Computed values

HSE predicts that rhombohedral Ac2MgVO6 (space group R-3) has a theoretical direct band gap of 2.85 eV and a theoretical band gap with SOC of 2.77 eV.

r²SCAN+rVV10 gives monoclinic C8H20N2O2S (space group C2/c) a N 2p orbital occupancy per atom of 3.9, a nitrogen 2p band centre (filled states only, valence band top at zero) of -4.29 eV, a S 3p orbital occupancy per atom of 1.4 and a sulfur 3p band centre (filled states only, valence band top at zero) of -7.03 eV.

r²SCAN gives hexagonal CeIr3Sn2 (space group P6mm) a formation enthalpy of -0.5 eV per atom.

r²SCAN with HSE06 band edges gives Cl on S's site in Tb2S3 (space group Pnma) (site 4c at 0.27 0.25 0.2, in the growth that favours it most) (remark: Its formation energy is below zero at every Fermi level, so either the crystal takes up this defect in bulk, or a competing phase that would limit it isn't listed) a defect formation energy at mid-gap of -1.13 eV.

r²SCAN + SOC gives negative charge carriers (e⁻) in tetragonal ZnSnAs2 (space group P-4m2) (remark: The undoped crystal's own electrons and holes change the coefficient by 10 μV/K or more up to 10¹⁸ per cm³ at 600 K and up to 10¹⁹ at 900 K, and the second set's often at heavier doping and lower temperature too. Those values hang on the gap, and on giving electrons and holes the same relaxation time. r2SCAN usually makes a gap too narrow. HSE06 gives these bands a gap of 0.42 eV) a S at carrier concentration 1e+18 cm⁻³ and T = 600 K of -171 μV K⁻¹, a S at carrier concentration 1e+19 cm⁻³ and T = 600 K of -181 μV K⁻¹ and a S at carrier concentration 1e+20 cm⁻³ and T = 600 K of -81 μV K⁻¹.

r²SCAN+U gives low-temperature NaTiSi2O6 pyroxene a Pugh's ratio B/G of 1.94, a longitudinal wave speed c_L of 7.70 km/s, a S-wave velocity V_S of 4.25 km/s, an average sound velocity of 4.74 km/s, a Debye temperature (Θ_D) of 633 K and a minimum lattice thermal conductivity of 1.8 W/m·K.

r²SCAN predicts that orthorhombic CuScSnSe2S (space group Cmcm) (remark: has imaginary modes) has a most imaginary phonon frequency of -54 1/cm, a maximum phonon wavenumber of 294 1/cm and a frequency of the highest longitudinal optical (LO) mode at the Γ point of 294 1/cm.

r²SCAN+rVV10 shifted to the HSE06 gap predicts that tetragonal Na2BeGeTe4 (space group I-4) has a refractive index for 589 nm light polarised normal to the c axis of 3.11 and a n_c(589 nm) of 3.00.